{"compound": "NiCu2Ru5", "space_group": "R-3m", "method": "DFT (PBEsol)", "unit cell volume (hexagonal axes, 24 atoms) [Å³]": 304.1}
{"compound": "Hf2CuSb3", "space_group": "P-4m2", "method": "DFT (LDA)", "unit cell volume [Å³]": 123.1, "number of formula units Z": 1}